Simulation summary

* (1 2 0) tetragonal ordered Hg$_{0.2}$Cd$_{0.8}$Te surface (space group I$\bar{4}$): DFT (r2SCAN) surface ionization energy 5.42 eV